First-principles data

orthorhombic VRhIr (Cmcm, orthorhombic)
functional: r2SCAN
bulk modulus B: 295 GPa

tetragonal VPt8 (I4/mmm, tetragonal)
functional: r2SCAN
bulk modulus B: 267 GPa